Calculated properties

Formula & Symmetry & Functional & Result \\
\hline
potassium indium fluoride (KInF₄) & No. 62 & r2SCAN & vibrational entropy (50 K) 19.8 J/(mol K); vibrational entropy (100 K) 60.6 J/(mol K); vibrational entropy (200 K) 129.6 J/(mol K); vibrational entropy (298 K) 179.4 J/(mol K); vibrational entropy (600 K) 277.2 J/(mol K); vibrational entropy (1000 K) 351.6 J/(mol K) \\
Ni3Pt2Au & P4/mmm & r2SCAN & energy above hull 52 meV/atom; cohesive energy 4.83 eV/atom; states at Fermi level 1.06 per eV per atom; unenhanced Sommerfeld coefficient 15.00 mJ/(mol K²); density 15.74 g/cm³; formation energy with spin-orbit coupling -0.047 eV/atom \\
Y₆AlBi₂ intermetallic & No. 189 & r2SCAN+rVV10 & energy above hull 0.0 meV/atom; cohesive energy 4.54 eV/atom; states at Fermi level 0.70 per eV per atom; unenhanced Sommerfeld coefficient 14.76 mJ/(mol K²); density 6.21 g/cm³; formation energy with spin-orbit coupling -0.648 eV/atom \\
Fe₅B₂P & No. 140 & r2SCAN & vibrational entropy (50 K) 4.8 J/(mol K); vibrational entropy (100 K) 32.0 J/(mol K); vibrational entropy (200 K) 101.6 J/(mol K); vibrational entropy (298 K) 160.8 J/(mol K); vibrational entropy (600 K) 284.8 J/(mol K); vibrational entropy (1000 K) 383.2 J/(mol K) \\